Simulation summary

Crystal, Symmetry, Functional, Remark, Result
K₂CoBr₅, I4mm, r2SCAN+U+rVV10, -, net moment 2.0 μB/formula unit
Bi2AlO4Br, P4/nbm, r2SCAN+rVV10, -, total spin moment 0.00 μB per formula unit
K2BaPdV2O8, P-1, r2SCAN+rVV10, -, total spin moment 0.00 μB/formula unit
FeScRuO5, Cc, r2SCAN+U, -, total spin moment per formula unit 0.00 μB
L12 PtNi3, Pm-3m, GGA-PBE, -, net moment per formula unit 2.53 μB
GaMoSbSe₅, P1, r2SCAN+rVV10, -, net magnetic moment 0.00 μB/formula unit
Sn₂FeWO₆, C2/m, PBE+U, -, magnetic moment 0.00 μB per formula unit
Ta₂Mn₃Co, P6₃/mmc, r²SCAN, -, total magnetic moment 0.00 μB per formula unit
Ti2Mo4Si5, Ibam, r²SCAN, -, magnetic moment 0.00 μB per formula unit
Re₂Se₃Te, P3m1, PW91, -, total spin moment per formula unit 0.00 μB
Sr₄CrMoO₈, Cmmm, r²SCAN, another spin order may be lower, total magnetic moment per formula unit 3.60 Bohr magnetons
NiAs-type MnTe, -, revPBE, -, total magnetic moment 0.00 μB per formula unit
CaY₂Te₇, Cmmm, r2SCAN+rVV10, -, total magnetic moment 0.00 μB per formula unit
antiperovskite Mn3SnN, Pm-3m, r2SCAN+rVV10, other calculations of this phase find no net moment, magnetic moment 10.34 μB/formula unit
PdSiF6, R-3, r²SCAN, -, magnetic moment per formula unit 2.0 μB
Ca2Co2Ga, Immm, r²SCAN, -, magnetic moment per formula unit 0.00 μB
Cs2Cr4O7, Cm, r²SCAN, another spin order may be lower, total magnetic moment per formula unit 12.00 μB
Y₇H₂O₇F₅, R3, r²SCAN, -, total spin moment 0.00 μB per formula unit
NiPt, P-6m2, vdW-DF-C09, -, total magnetic moment 1.05 μB per formula unit
RbClO₃, R3m, HSE, -, total magnetic moment 0.00 μB per formula unit
NdNi2Si2, I4/mmm, r2SCAN+rVV10, 4f moments left out, magnetic moment 0.00 μB/formula unit
ZrIr₂Fe, P4/mmm, optB88-vdW, another spin order may be lower, total spin moment per formula unit 1.62 μB
Sr₃(AsO₄)₂, R3̄m, r²SCAN, -, total magnetic moment 0.00 μB/formula unit
MgCuHfO₄, Imma, GGA-PBEsol, another spin order may be lower, total magnetic moment per formula unit 1.00 Bohr magnetons